{"compound": "Ag2CrCl6", "space_group": "P-1", "method": "hybrid DFT (HSE06)", "remark": "without spin-orbit coupling", "HSE06 Fermi surface complexity factor for electrons": 2.6, "HSE06 conduction-band effective mass in the light-mass direction [mₑ]": 1.25, "HSE06 conduction-band effective mass in the heavy-mass direction [mₑ]": 15.87, "smallest HSE06 direct gap between the first and second conduction bands near the band edge [eV]": 2.48, "assured n-type complexity factor calculated with the HSE06 hybrid functional": 2.1, "assured electron density-of-states effective mass (HSE06) [mₑ]": 2.89}